Simulation summary

Q: What does BLYP+D3(BJ) give for Mg₂SeTe (No. 156) (-0.5% biaxial strain in the (0001) plane)?
A: The cell volume per atom is 28.6 A^3/atom.